First-principles data

orthorhombic GaInO₂ (space group Ima2, No. 46)
functional: DFT-r2SCAN
volume of the conventional unit cell: 234.6 Å³
number of formula units Z: 4
volume per atom: 14.66 Å³

hexagonal AsTe₃Zr₃ (space group P6₃/m, No. 176)
functional: DFT-r2SCAN
unit cell volume (14 atoms): 409.2 Å³

cubic Y₃Zr (space group Pm3̄m, No. 221)
functional: rev-vdW-DF2
unit cell volume: 115.1 Å³
number of formula units Z: 1

trigonal CoCs₂I₆Mn (space group P3̄m1, No. 164)
functional: DFT-PBE
cell volume (Z = 1): 409.4 Å³